Simulation summary

Within r2SCAN, Ti2RhPd [I4/mmm] is found to have a cell volume (8 atoms) of 120.6 Å³ and a volume per atom of 15.07 Å³. LiAuClI [Pmm2, no. 25] was studied in PBE+D3(BJ), where its cell volume V equals 105.1 Å³ and its number of formula units Z equals 1. Within RPBE, brownmillerite-type Sr₂Co₂O₅ [Ima2, no. 46] is found to have a volume of the unit cell of 498.6 Å³ and a number of atoms in the cell of 36. PdPt₂Cu₉ [P4/mmm, no. 123] was studied in r2SCAN, where its cell volume V (12 atoms) equals 149.5 Å³. Within PBEsol, Ru₃IrGeSi₃ [R3, no. 146] is found to have a unit-cell volume (hexagonal axes, Z = 3) of 319.7 Å³ and a volume per atom of 13.32 Å³. Within r2SCAN, HfPtNiZn [Imm2, no. 44] is found to have a unit cell volume (8 atoms) of 120.4 Å³. Within r²SCAN+rVV10, NbNBr [R-3m, no. 166] is found to have a unit cell volume (hexagonal axes, 18 atoms) of 313.7 Å³. Within r2SCAN, In₆AlBN₂P₆ [Imm2, no. 44] is found to have a unit cell volume (Z = 2) of 652.1 Å³. Within r²SCAN+rVV10, Tl₂HgS₄ [P-42m, no. 111] is found to have a cell volume (Z = 1) of 184.1 Å³. ordered Ta₀.₅Nb₀.₅Rh₂Al₃ [I4/mmm, no. 139] was studied in r²SCAN+rVV10, where its unit cell volume (24 atoms) equals 341.5 Å³ and its volume per atom equals 14.23 Å³. Within r²SCAN+U, MgGeWO₆ [P4₂nm, no. 102] is found to have a unit cell volume (Z = 2) of 186.3 Å³. BaAc3Cu2N4 [Amm2] was studied in r2SCAN, where its cell volume V equals 393.8 Å³, its number of atoms in the cell equals 20 and its volume per atom equals 19.69 Å³.